Q: What does DFT-r2SCAN give for Pd8Ag2Bi in C2/m?
A: The energy above the convex hull is 3 meV/atom, the cohesive energy E_c is 3.84 eV/atom, the DOS(E_F) is 0.44 per eV per atom, the Sommerfeld parameter γ from the bare DOS at E_F is 11.4 mJ/(mol K²), the mass density is 11.98 g/cm³ and the spin-orbit-corrected formation energy per atom is -0.112 eV/atom.

Task: estimate the PBEsol+DMFT result for Ti3Ir3Si2Ge in P-6.
Answer: γ 21.609 mJ/(mol K²)

Q: What does DFT-r2SCAN give for La2NiPdP2 in P-6m2?
A: The energy above the convex hull is 26 meV/atom, the cohesive energy E_c is 5.23 eV/atom, the DOS(E_F) is 0.27 per eV per atom, the Sommerfeld parameter γ from the bare DOS at E_F is 3.84 mJ/(mol K²) and the mass density is 6.91 g/cm³.

Task: estimate the DFT-r2SCAN result for BaCaPd2Al4 in Amm2.
Answer: energy above the convex hull 42 meV/atom, cohesive energy E_c 3.97 eV/atom, DOS(E_F) 0.36 per eV per atom, Sommerfeld parameter γ from the bare DOS at E_F 6.80 mJ/(mol K²) and mass density 4.56 g/cm³

Q: What does DFT-r2SCAN give for CaBi2O6 in P4_2/mnm?
A: The vibrational entropy at 50 K is 16.2 J/(mol K), the vibrational entropy at 100 K is 54.9 J/(mol K), the vibrational entropy at 200 K is 134.1 J/(mol K), the vibrational entropy at 298 K is 199.8 J/(mol K), the vibrational entropy at 600 K is 338.4 J/(mol K) and the vibrational entropy at 1000 K is 449.1 J/(mol K).

Q: What does r2SCAN+rVV10, harmonic give for Sc2PtSn in P2_1/m?
A: The edge wavenumber ratio ν_high/ν_low for the first gap in the r2SCAN lattice vibration spectrum (1 in the absence of a gap) is 1, the zero-point energy (r2SCAN) is 28.4 meV/atom and the phonon entropy at 298 K calculated with r2SCAN is 144.4 J/(mol K).

Q: What does a learned potential, harmonic, at constant volume, on a structure that the potential relaxed and DFT didn't give for Sc2Os3Ge in P6_3/mmc (element: Ge)?
A: The MLIP harmonic C_V(298 K) is 141.6 J/(mol K).

Q: What does DFT-r2SCAN give for SrP2O6 in P2_1/c?
A: The molar heat capacity at constant volume at 50 K is 30.6 J/(mol K), the molar heat capacity at constant volume at 100 K is 67.5 J/(mol K), the molar heat capacity at constant volume at 200 K is 114.3 J/(mol K), the molar heat capacity at constant volume at 298 K is 144.9 J/(mol K), the molar heat capacity at constant volume at 600 K is 191.7 J/(mol K) and the molar heat capacity at constant volume at 1000 K is 210.6 J/(mol K).